Computed values

## K2AcNpO6 (P21/c)
r²SCAN results
E_form: -2.81 eV/atom

## YSc3Ni4 (R-3m)
r²SCAN results
E_form: -0.41 eV/atom

## La2Pd3PtAgGa3 (Cm)
PET-OMat-S (machine-learned potential) results
E_form: -0.77 eV/atom

## YAg5Al2 (Immm)
r²SCAN results
E_form: -0.15 eV/atom

## α-silver gallium oxide (R-3m)
HSE results
E_form: -1.28 eV/atom

## indium antimonate (C2/m)
optB88-vdW results
remark: doubtful: it includes the strain energy of another functional's geometry
E_form: -1.56 eV/atom

## sodium telluride (Fm-3m)
r²SCAN0 results
E_form: -1.19 eV/atom
observed: formation enthalpy = -343.2 kJ/mol, or -1.186 eV/atom

## GdCuOTe (P4/nmm)
r²SCAN results
E_form: -1.99 eV/atom

## MgInSe2 (I4/mmm), no spin
r²SCAN+rVV10 results
E_form: -0.99 eV/atom

## Rb2NaHgF6 (Fm-3m)
PET-MAD-S 1.6 (machine-learned potential) results
E_form: -2.38 eV/atom

## C2H8Fe2N8O7S4 (P-1)
r²SCAN+rVV10 results
E_form: -0.42 eV/atom

## AmI3O9 (P21/c)
r²SCAN results
E_form: -0.93 eV/atom

## Ag5NpO5 (C2/m)
r²SCAN results
E_form: -1.11 eV/atom

## YMg11Ag (C2/m)
r²SCAN results
E_form: -0.07 eV/atom

## Au2CdSnTe4 (I-42m)
DFT-LDA results
remark: doubtful: it includes the strain energy of another functional's geometry
E_form: -0.08 eV/atom

## Rh5Pt6Cu (Immm)
r²SCAN results
E_form: -0.04 eV/atom

## Ti3MoAl2 (P4/mmm)
HSE results
remark: doubtful: it includes the strain energy of another functional's geometry
E_form: -0.38 eV/atom

## C12H22CdN4O14 (P-1)
r²SCAN+rVV10 results
E_form: -0.74 eV/atom

## La2ScInO6 (R-3)
GGA-PBEsol results
E_form: -3.06 eV/atom

## Zr2S3Se (P-3m1)
r²SCAN+D3(BJ) results
E_form: -1.80 eV/atom

## Y3Rh8Pd (R3m)
r²SCAN results
E_form: -0.57 eV/atom

## SnPbSi2O8 (P2/m)
r²SCAN results
E_form: -2.00 eV/atom

## Ag14ZnAl (Amm2)
r²SCAN results
E_form: -0.01 eV/atom

## Ba6(Te2O6)(TeO3)2Cl4 (C2/m)
r²SCAN results
E_form: -2.32 eV/atom